PET-MAD-S 1.6+D3(BJ) (machine-learned potential) gives magnesium mercury iodide (MgHgI4) in #11 a volume of the conventional unit cell of 481.1 Å³ and a number of formula units Z of 2.

BEEF-vdW predicts that the Fe-Co-Ga compound Fe2CoGa in #216 has a cell volume V (Z = 4) of 190.8 Å³.